Computed values

| crystal | space group | theory | result |
|---|---|---|---|
| Ta5Sn | Cmmm | r2SCAN meta-GGA | shear modulus 74 GPa; Young's modulus 198 GPa |
| CuVO3 | R3c | r2SCAN+U | largest atomic moment 0.70 μB; magnetisation 0.00 T; size of the spin polarisation at Fermi level 100 % |